{"compound": "WTcO4Cl2", "space_group": "I4/mmm", "method": "r2SCAN+rVV10", "unit cell volume (Z = 2) [Å³]": 272.8}